Computed values

Within HSE, hexagonal MoS2 (molybdenum disulfide) [P6_3/mmc] is found to have a calculated band gap of the monolayer of 2.16 eV. monoclinic RhF4 (rhodium tetrafluoride) [P2_1/c] was studied in HSE, where its calculated band gap of the monolayer equals 1.76 eV.